DFT results

crystal, space group, functional, cell volume (36 atoms) [Å³]
Ir3Pt19Cu2Si12, P-42m, DFT (r2SCAN), 545.4